Simulation summary

formula  symmetry  method  HSE06-calculated migration energy E_m of H_i along the easiest route [eV]
dolomite-type SrSn(BO3)2  R-3, No. 148  a search for hops corrected in HSE06 (with a learned potential, which alone relaxed some or all structures)  0.685